First-principles data

Crystal, Space group, Theory, Remark, Magnetic moment [μB per formula unit]
NaV2O4, "C2/c, #15", r²SCAN, the magnetic order is undecided, 3.00
Cd5TeS4, I-4, r²SCAN, -, 0.00
KMnCr2O8, "P-1, #2", r2SCAN+U, -, 0.00
W26C27, "Amm2, #38", r²SCAN, -, 0.00
PbCoCl4, "I-42d, #122", r2SCAN+U, -, 0.00
Co2TiSi, Fm-3m, MS2, -, 2.0
WFe2Al, I4/mmm, optB86b-vdW, -, 0.00
Cu2Nb2O7, "C2/m, #12", GGA-PBEsol, another spin order may be lower, 2.00
Sr9Pb3Cu6Sn6Sb2Se32, R3, r²SCAN, -, 0.00
HoNiSi3, "Cmmm, #65", r²SCAN, 4f moments left out, 0.00
RuSi51, R3, r²SCAN, -, 0.00
Fe2PtPd, "Cmmm, #65", LDA, -, 6.40
Ba2BiVO6, "Pm, #6", GGA-PBEsol, -, 0.40
samarium oxybromide, "P4/nmm, #129", TM, other calculations of this phase find no net moment, 5.00
calcium disilicide, "P63/mmc, #194", r²SCAN, -, 0.00
CaCdN, "P4/nmm, #129", GGA-PBE, -, 0.00
Na2Sr2Hg, "P4/mmm, #123", r²SCAN, -, 0.00
PdSeS, P212121, vdW-DF3-opt2, -, 0.00
Sr4AgTa3O12, "P21/c, #14", r²SCAN, -, 0.00
Co3Fe4(PO4)6, "P-1, #2", r2SCAN+U, -, 0.00
PdSiB2O6, "I-42d, #122", r2SCAN+rVV10, -, 0.00
antifluorite Rb2O, Fm-3m, rev-vdW-DF2, -, 0.00
CaPd2As2, "I4/mmm, #139", r2SCAN+rVV10, -, 0.00
MnCo3, "Immm, #71", r²SCAN, -, 9.07
Mg5Cu12Al12, "I-43m, #217", r²SCAN, -, 0.00
GdNbSiN4, "Cmcm, #63", r²SCAN, the magnetic order is undecided, 7.0
TiWO5, P4/n, r2SCAN+U, -, 0.00
Cd2Sn2SbP3, "C2, #5", r2SCAN+rVV10, -, 0.00
TaMoNi14, P4/mmm, r²SCAN, -, 4.03
O1-cobalt dioxide, "P-3m1, #164", rev-vdW-DF2, other calculations of this phase find no net moment, 0.66
Y2IrGe2, "C2/m, #12", r²SCAN, -, 0.00
Pr2CoCrO6, "R-3, #148", r²SCAN, doubtful: the cell isn't fully relaxed; another spin order may be lower, 10.10